Br substituting for I in KI [Pm-3m] (1 in 16) was studied in PET-OMat-S (machine-learned potential), where its substitutional energy equals -0.47 eV.
Within GGA-PBEsol, a tellurium atom occupying a bromine lattice site (Te_{Br}) in Be₂YN₂Br [P-6m2] (1 in 4) (remark: doubtful: it includes the strain energy of another functional's geometry) is found to have a substitutional energy of 0.87 eV.
Within GGA-PBEsol, a bismuth atom occupying a germanium lattice site (Bi_{Ge}) in GeSiO₄ [I4₁md] (1 in 6) (remark: doubtful: it includes the strain energy of another functional's geometry) is found to have a substitutional energy of 5.50 eV.
Within MACE-MPA-0 (machine-learned potential), a nitrogen atom occupying a sulfur lattice site (N_{S}) in orthorhombic GeS [Pnma] (1 in 16) (remark: doubtful: it includes the strain energy of another functional's geometry) is found to have a substitutional energy of 1.59 eV.
Within GGA-PBEsol, Sn substituting for Al in NiAl [R-3m] (1 in 16) is found to have a substitutional energy of 1.18 eV.
Within r²SCAN+D3(BJ), a selenium atom occupying a sulfur lattice site (Se_{S}) (site 1 of 3) in WMoS₃Te [P3m1] (1 in 12) is found to have a substitutional energy of 0.50 eV.
Within GGA-PBEsol, a cadmium atom occupying a magnesium lattice site (Cd_{Mg}) in Ba₂MgInGe₂ [Pmm2] (1 in 4) is found to have a substitutional energy of -0.09 eV.
Within rVV10, an arsenic atom occupying a tellurium lattice site (As_{Te}) (site 3 of 3) in Mo₂STe₃ [P3m1] (1 in 12) is found to have a substitutional energy of 0.24 eV.
Within optB88-vdW, In substituting for Al in CoAlO3 [R-3] (1 in 8) (remark: doubtful: it includes the strain energy of another functional's geometry) is found to have a substitutional energy of 5.08 eV.
An antimony atom occupying a germanium lattice site (Sb_{Ge}) (site 1 of 5) in Si₆CGe₅ [P3m1] (1 in 15) was studied in GGA-PBE, where its substitutional energy equals 0.98 eV.
Within optB88-vdW, an arsenic atom occupying a tellurium lattice site (As_{Te}) (site 3 of 4) in Td-WTe₂ (1 in 16) (remark: doubtful: it includes the strain energy of another functional's geometry) is found to have a substitutional energy of 0.43 eV.
An indium atom occupying a gallium lattice site (In_{Ga}) in ThGa₂ [I4₁/amd] (under +1.6% of biaxial strain in the (001) plane, 1 in 20) was studied in GGA-PBEsol, where its substitutional energy equals 0.78 eV.
Within GGA-PBE, a vanadium atom occupying a tin lattice site in Cu₂ZnSnS₄ [I-4] (1 in 4) is found to have a substitutional energy of -0.81 eV.
Within PET-OMat-S+D3(BJ) (machine-learned potential), a phosphorus atom occupying a tellurium lattice site (P_{Te}) in wurtzite MgTe (1 in 18) is found to have a substitutional energy of 1.05 eV.
Sodium on a lattice site (Na_{Rb}) in bcc Rb (1 in 32) was studied in MACE-MPA-0 (machine-learned potential), where its substitutional energy equals 0.16 eV.
Te substituting for As in B6As [R-3m] (1 in 4) was studied in LDA (remark: doubtful: it includes the strain energy of another functional's geometry), where its substitutional energy equals 2.96 eV.